{"formula": "Cd2O3Rb2", "sg": "P21/c, No. 14", "xc": "r2SCAN+rVV10", "magnetic moment [μB per formula unit]": 0.00}
{"formula": "FeNiPt", "sg": "Cmmm, No. 65", "xc": "r2SCAN meta-GGA", "total spin moment [μB per formula unit]": 4.5}
{"formula": "Li2HPO4", "sg": "Pmn21", "xc": "DFT (PBEsol)", "net moment m per formula unit [Bohr magnetons]": 0.00}
{"formula": "CoFe2Pt5", "sg": "I4/mmm, No. 139", "xc": "LDA+SOC", "remark": "another spin order may be lower", "total magnetic moment [μB/formula unit]": 9.47}
{"formula": "LiScPN3", "sg": "Cc", "xc": "HSE06 hybrid DFT", "magnetic moment [μB per formula unit]": 0.00}
{"formula": "Ti2Mn2VFeAl2", "sg": "P-4m2", "xc": "PBEsol+SOC", "remark": "doubtful; another spin order may be lower", "total spin moment [μB per formula unit]": 5.20}
{"formula": "Cd2Os2O7", "sg": "Fd-3m", "xc": "r2SCAN meta-GGA", "total spin moment per formula unit [μB]": 0.00}
{"formula": "L10 FePd", "sg": "P4/mmm, No. 123", "xc": "OFR2", "net moment m per formula unit [Bohr magnetons]": 3.31}
{"formula": "Al2Fe2Si3", "sg": "Pc, No. 7", "xc": "r2SCAN meta-GGA", "remark": "the magnetic order is undecided", "magnetic moment [μB per formula unit]": 0.00}
{"formula": "Cl3KSn", "sg": "Cmc21, No. 36", "xc": "r2SCAN+rVV10", "total magnetization [μB per formula unit]": 0.00}
{"formula": "Co5SnAs2", "sg": "Immm", "xc": "HSE12s", "remark": "another spin order may be lower", "total magnetic moment per formula unit [μB]": 11.34}
{"formula": "Al3CHf3", "sg": "Fd-3m, No. 227", "xc": "r2SCAN meta-GGA", "total magnetization [μB per formula unit]": 0.00}